Calculated properties

According to DFT-r2SCAN, monoclinic MoO4Tl2 [C2] has a mean on site force constant (Tl) of 34 N/m, a mean on site force constant (Mo) of 929 N/m and a mean on site force constant (O) of 220 N/m.

According to DFT-PBEsol, tetragonal C5PbSi4 [I-4m2] has a bulk modulus of 193 GPa.

At the DFT-HSE06 level, rhombohedral Au2PdZn2 [R-3m] (P = 6 GPa) shows a lowest optical phonon at the zone centre (negative if imaginary) of 103.8 cm⁻¹.

At the DFT-r2SCAN level, orthorhombic O4SeSr [Cmcm] shows a calculated least direct gap of 5.03 eV.

At the DFT-r2SCAN level, PdAgSb4 [P21/c] shows an interband ε2 (3 eV) of 15 and an interband ε2 (5 eV) of 4.1.

According to MACE-MPA-0 (machine-learned potential), monoclinic PbSSeSn [C2/m] has a shear modulus (Hill average) of 21.35 GPa, a Young's modulus (Hill average) of 55.80 GPa, a highest zone-centre vibration of the computed cell of 186.6 cm⁻¹, a Poisson's ratio (Hill average) of 0.307, a longitudinal speed of sound in a polycrystal of 3.413 km/s and a transverse speed of sound in a polycrystal of 1.801 km/s.

According to r2SCAN+U, double perovskite Ba2MnO6W [Fm-3m] has a calculated band gap of 2.4 eV.

According to r2SCAN+rVV10, Si0.61B0.21P0.18O1.985 glass (remark: a learned potential made the glass) has a density of 2.202 g/cm³, a Young's modulus of 51.073 GPa, a mean coordination of the cations of 3.826, a mean bond length of 1.565 Å and a formation energy of -2.740 eV/atom.

According to r2SCAN+rVV10, triclinic Ag2BaSeSiTe3 [P1] has a mean Bader basin volume (Ag) of 23.3 Å³, a mean Bader basin volume (Ba) of 28.4 Å³, a mean Bader basin volume (Si) of 13.5 Å³, a mean Bader basin volume (Te) of 39.3 Å³ and a mean Bader basin volume (Se) of 33.6 Å³.

At the r2SCAN+rVV10 level, orthorhombic AuRbTe [Pmma] shows a rms displacement at 298 K (Te, a) of 0.135 Å, a rms displacement at 298 K (Te, b) of 0.170 Å and a rms displacement at 298 K (Te, c) of 0.131 Å.

According to r2SCAN+rVV10, monoclinic CdKPS4 [P21/m] has a formation energy of -0.8 eV per atom.

At the DFT-PBEsol level, rhombohedral AuBaInPt [R3m] shows a volume of 26 Å³ per atom.

At the r2SCAN+U level, monoclinic F8In2Mn [C2/m] shows a Curie Weiss temperature of -11 K.

At the r2SCAN with HSE06 band edges level, a Cr dopant on a Ga site in orthorhombic Al2Ga3P3S3 [Pmm2] (Wyck. 2h, x/a = 0.5, y/b = 0.17, z/c = 0.49, allowed chemical potentials that minimize the defect's E_f) shows a formation energy with Fermi level at valence band top (charge +1) of 0.86 eV, a formation energy with Fermi level at valence band top (charge 0) of 1.29 eV, a formation energy with Fermi level at valence band top (charge -1) of 2.77 eV and a formation energy with Fermi level at valence band top (charge -2) of 5.07 eV.

At the DFT-r2SCAN level, orthorhombic Cu4O9P2 [Pnma] (300 K) shows a lattice thermal conductivity within one 100 nm grain (a) of 1.6 W/(m K), a lattice thermal conductivity within one 100 nm grain (b) of 1.1 W/(m K) and a lattice thermal conductivity within one 100 nm grain (c) of 0.77 W/(m K).

According to DFT-HSE06, rhombohedral Br8Ca3Mg [R-3m] has a calculated layer band gap of 5.80 eV.

At the r2SCAN with spin–orbit coupling level, NiRhPd6 [P4/mmm] shows an orbital moments (spins along c, Ni) of 0.101 μB, an orbital moments (spins along c, Rh) of 0.092 μB, an orbital moments (spins along a, Ni) of 0.080 μB and an orbital moments (spins along a, Rh) of 0.096 μB.

According to DFT-r2SCAN, K2Pb2O3 [I213] has an electron effective mass of 0.51 electron masses.

Experimentally, GaInP2 (phase not stated) has a band gap of 1.83 eV (p-type layer in tandem cell). According to r2SCAN-L, trigonal GaInP2 [P3m1] (biaxial ε_∥ = -3%, (0001) plane) has a calculated band gap of 1.0 eV.

At the DFT-r2SCAN level, CaEuAu2Ge2 [Imm2] shows a mean Bader charge (Ca) of 1.41 e, a mean Bader charge (Eu) of 1.36 e, a mean Bader charge (Au) of -1.02 e and a mean Bader charge (Ge) of -0.36 e.

At the DFT-HSE06 level, triclinic Hf3Lu4O12 [P-1] shows an electronic permittivity of 3.91, a refractive index of 1.98, a birefringence of 0.041, a reflectance below the gap of 0.108 and an electronic polarisability of 28.2 Å³ per formula unit.

At the r2SCAN+rVV10 level, rhombohedral AlBaCaPd [R3m] shows an electrons per atom (filled shells, Ba 5p) of 6.0, a band centre from the Fermi level (filled shells, Ba 5p) of -14.22 eV, an electrons per atom (filled shells, Pd 4d) of 9.5, a band centre from the Fermi level (filled shells, Pd 4d) of -3.40 eV, an electrons per atom (filled shells, Al 3p) of 2.6 and a band centre from the Fermi level (filled shells, Al 3p) of -2.04 eV.

According to r2SCAN+rVV10 with HSE06 band edges, a film of tetragonal SrWO4(112) on trigonal La2O3(0001) has a valence offset (film less substrate) of -1.27 eV and a conduction offset (film less substrate) of -0.60 eV.

According to DFT-r2SCAN, tetragonal Ga2Ni9Sn [P4/mmm] has an elastic constant (C11) of 275 GPa, an elastic constant (C12) of 153 GPa, an elastic constant (C13) of 161 GPa, an elastic constant (C33) of 263 GPa, an elastic constant (C44) of 123 GPa and an elastic constant (C66) of 122 GPa.